- Mg2MnNi2 (Immm): DFT (r2SCAN) ρ × λ (worst axis) 14.6 ×10⁻¹⁶ Ω m², current spin polarization 37 %
- Ni1 Y2 Zn16 (R3m): DFT (r2SCAN) ρ × λ (worst axis) 21.2 ×10⁻¹⁶ Ω m²
- Fe4 Ni5 Pt3 (P1̄): DFT (r2SCAN) ρ × λ (worst axis) 14.0 ×10⁻¹⁶ Ω m², current spin polarization 72 %
- Ga2 La2 Pd3 Pt1 (P3m1): DFT (r2SCAN) ρ × λ (worst axis) 25.0 ×10⁻¹⁶ Ω m²
- Rh6 Sn1 Ti5 (Immm): DFT (r2SCAN) ρ × λ (worst axis) 77.0 ×10⁻¹⁶ Ω m²
- Au1 Ga2 Ni3 (P4/mmm): DFT (r2SCAN) ρ × λ (worst axis) 10.8 ×10⁻¹⁶ Ω m²
- Ba1 Sc1 Te3 (Pnma): r2SCAN+rVV10 ρ × λ (worst axis) 72.9 ×10⁻¹⁶ Ω m²
- LaScGa6 (P4/mmm): DFT (r2SCAN) ρ × λ (worst axis) 12.0 ×10⁻¹⁶ Ω m²
- Co5 Ga1 Ni2 (Amm2): DFT (r2SCAN) ρ × λ (worst axis) 16.4 ×10⁻¹⁶ Ω m², current spin polarization 78 %
- Ag1 Ga2 Y1 (Cmcm): DFT (r2SCAN) ρ × λ (worst axis) 21.4 ×10⁻¹⁶ Ω m²
- Au1 Ba2 Ge2 Zn1 (P6̄m2): DFT (r2SCAN) ρ × λ (worst axis) 354 ×10⁻¹⁶ Ω m²
- Ge4 Ir2 La1 Y1 (Immm): DFT (r2SCAN) ρ × λ (worst axis) 52.4 ×10⁻¹⁶ Ω m²
- Sc2Pt (Pnma): DFT (r2SCAN) ρ × λ (worst axis) 36.0 ×10⁻¹⁶ Ω m²
- Au4 Ca1 Mg1 (C2/m): DFT (r2SCAN) ρ × λ (worst axis) 19.0 ×10⁻¹⁶ Ω m²
- B4 Ca1 Zr1 (P6/mmm): DFT (r2SCAN) ρ × λ (worst axis) 20.3 ×10⁻¹⁶ Ω m²
- As1 C2 Sn1 Ta4 (P6̄m2): DFT (r2SCAN) ρ × λ (worst axis) 23.2 ×10⁻¹⁶ Ω m²